With r2SCAN, we obtain for Au₂LaSr (Fm-3m) a mean Bader basin volume (Sr) of 18.5 Å³, a mean Bader basin volume (La) of 23.5 Å³ and a mean Bader basin volume (Au) of 32.8 Å³.
Calculations on Mg5S4Se (R3m) with PBEsol yield a lowest optical phonon at the zone centre (negative if imaginary) of 40.79 cm⁻¹.
Calculations on Y5GeSi2 (I4/mcm) with r2SCAN yield a magnetisation of 0.046 T and a spin polarisation at Fermi level of 64 %.
With r²SCAN + spin-orbit coupling, we obtain for AuCeRbS₃ (Cmcm) a valence spin splitting of 0.00 meV, a valence spin splitting coefficient α of 0.00 eV Å, a conduction spin splitting of 0.00 meV and a conduction spin splitting coefficient α of 0.00 eV Å.
With r²SCANh, we obtain for AlRe₂ (I4/mmm) a volume of 14.1 Å³ per atom.
Calculations on the (100) surface of MnFe3 (I4/mmm) (5.1 Å film) with HSE06 yield a net moment of 3.23 μB per atom.
Calculations on InZnSr (Pnma) with r2SCAN yield a mean Bader charge (Sr) of 1.33 e, a mean Bader charge (Zn) of -0.58 e and a mean Bader charge (In) of -0.75 e.
Calculations on CuLiSe (F-43m) with PBEsol yield a lowest optical phonon at the zone centre (negative if imaginary) of 129.9 cm⁻¹.
With r2SCAN, we obtain for RhNiP₆ (C2/m) a states at the Fermi level of 0.39 per eV per atom.
With r²SCAN+D4, we obtain for Ca2SF2 (P-3m1) (+4.5% shear strain between [0001] and [1-100]) a lowest optical phonon at the zone centre (negative if imaginary) of 151.4 cm⁻¹, a mean electronic relative permittivity of 3.183 and a long-wavelength refractive index (mean over directions) of 1.784.
Calculations on AlRu₅V₂B₂ (P4/mbm) with r2SCAN yield a Neel temperature of 53 K, a mean field temperature of 132 K and a magnon bandwidth of 191 meV.
With r²SCAN+rVV10, we obtain for NiSr₂ (C2/m) an exfoliation energy of 42.6 meV/Å², an exfoliation energy of 209 meV/atom, an exfoliation energy from a better stacking of 45.4 meV/Å², a layer states at Fermi level of 0.52 per eV per atom and a layer work function of 2.74 eV.
Calculations on PtS2 (R-3m) with r²SCAN+rVV10 yield an elastic constant (C11) of 179 GPa, an elastic constant (C12) of 57.5 GPa, an elastic constant (C13) of 16.3 GPa, an elastic constant (C33) of 35.9 GPa, an elastic constant (C44) of 9.1 GPa and an elastic constant (C14) of -1.8 GPa.
Calculations on Sn2Bi2Po5 (P-3m1) with r²SCAN+rVV10 yield a field gradient Vzz (Bi) of 0.59 ×10²¹ V/m², a field gradient's asymmetry (Bi) of 0.00, a quadrupole coupling size (Bi) of 5.99 MHz and a highest NQR line (Bi) of 0.999 MHz.
With r2SCAN, we obtain for InF₃ (R-3c) an isochoric specific heat at 298 K of 0.494 J/(g K).
With r2SCAN, we obtain for VAl12 (Im-3) a log moment slope with log volume of 1.29 and a hydrostatic bulk modulus of 89.5 GPa.